Computed values

B4SbAs3 (space group Pmn21); HSE06; unit cell volume 232.8 Å³; number of atoms in the cell 16
ordered Pb$_{2}$ZnSe$_{2.5}$Te$_{0.5}$ (space group P$\bar{3}$m1, no. 164); PBEsol; unit cell volume 306.4 Å³; number of atoms in the cell 12; volume per atom 25.54 Å³